{"compound": "Sr4MgZnN4", "space_group": "Cmmm, orthorhombic", "method": "SCAN", "unit cell volume (20 atoms) [Å³]": 390.1}
{"compound": "hexagonal molybdenum phosphide", "method": "SevenNet-l3i5 (machine-learned potential)", "unit cell volume [Å³]": 29.20, "number of formula units Z": 1, "volume per atom [Å³]": 14.60}
{"compound": "TaRhPtPd", "space_group": "I-4m2, tetragonal", "method": "DFT (LDA)", "volume of the unit cell [Å³]": 117.1, "number of atoms in the cell": 8}
{"compound": "ZrSi3O8", "space_group": "P2/m, monoclinic", "method": "rigid-ion Morse (force field)", "cell volume (12 atoms) [Å³]": 113.0}
{"compound": "Ti3CuRh2", "space_group": "P4/mmm", "method": "DFT-HSE06", "unit cell volume [Å³]": 86.92, "number of formula units Z": 1}
{"compound": "LiSrGaN2", "space_group": "P2_1/c, monoclinic", "method": "HSEsol", "volume of the conventional unit cell [Å³]": 253.6, "number of atoms in the cell": 20}
{"compound": "ordered Ta0.5Nb0.5C", "space_group": "P-6m2, hexagonal", "method": "DFT-HSE06", "cell volume (4 atoms) [Å³]": 51.78}
{"compound": "HgBeZnTe3", "space_group": "P3m1, trigonal", "method": "DFT-PBEsol", "unit cell volume [Å³]": 167.9, "number of atoms in the cell": 6}
{"compound": "red lead (Pb3O4)", "method": "DFT-PBEsol", "volume of the conventional unit cell (Z = 4) [Å³]": 520.5}
{"compound": "Ti2SiC", "space_group": "P4/mmm, tetragonal", "method": "SCAN", "cell volume V [Å³]": 53.02, "number of formula units Z": 1, "volume per atom [Å³]": 13.26}
{"compound": "PtS2", "space_group": "Pbca", "method": "r2SCAN+rVV10", "cell volume V (Z = 4) [Å³]": 239.5}
{"compound": "Mg4Te3S", "space_group": "Pmm2", "method": "r2SCAN+rVV10", "volume of the conventional unit cell [Å³]": 242.5, "number of formula units Z": 1}
{"compound": "InAu2ZnAl", "space_group": "P3m1, trigonal", "method": "DFT-PBEsol", "cell volume V [Å³]": 94.60, "number of formula units Z": 1}
{"compound": "Suzuki phase Na6MnCl8", "method": "DFT-PBE", "unit-cell volume [Å³]": 1444, "number of atoms in the cell": 60, "volume per atom [Å³]": 24.06}
{"compound": "MgZn2S3", "space_group": "I-4m2, tetragonal", "method": "MS0", "unit cell volume [Å³]": 247.7, "number of atoms in the cell": 12, "volume per atom [Å³]": 20.64}
{"compound": "farringtonite Mg3(PO4)2", "space_group": "P21/c", "method": "HSEsol", "unit-cell volume [Å³]": 312.5, "number of formula units Z": 2}
{"compound": "Y2Sc3GaN6", "space_group": "Cm, monoclinic", "method": "MACE-MPA-0+D3(BJ) (machine-learned potential)", "volume of the unit cell [Å³]": 290.9, "number of formula units Z": 2}
{"compound": "Li2Ni3GaO6", "space_group": "C2", "method": "PBE+U", "volume of the conventional unit cell [Å³]": 435.8, "number of atoms in the cell": 48, "volume per atom [Å³]": 9.080}
{"compound": "HfZrSi2O8", "space_group": "I-4m2, tetragonal", "method": "SevenNet-l3i5 (machine-learned potential)", "volume of the unit cell [Å³]": 267.7, "number of formula units Z": 2, "volume per atom [Å³]": 11.15}
{"compound": "hR6-calcium disilicide", "method": "DFT-PBEsol", "conventional cell volume (hexagonal axes) [Å³]": 383.8, "number of atoms in the cell": 18}
{"compound": "Y2RuNi", "space_group": "P4/mmm", "method": "SevenNet-0 (machine-learned potential)", "unit cell volume (4 atoms) [Å³]": 79.20, "volume per atom [Å³]": 19.80}
{"compound": "RaSrSTe", "space_group": "R3m, rhombohedral", "method": "DFT-PBEsol", "cell volume V (hexagonal axes) [Å³]": 422.9, "number of atoms in the cell": 12}
{"compound": "SnGeSi4", "space_group": "I-4m2, tetragonal", "method": "DFT-PBEsol", "unit-cell volume (12 atoms) [Å³]": 270.4, "volume per atom [Å³]": 22.53}
{"compound": "CsRbOsO4", "space_group": "C2, monoclinic", "method": "DFT-PBEsol", "unit cell volume [Å³]": 1100, "number of formula units Z": 6, "volume per atom [Å³]": 26.19}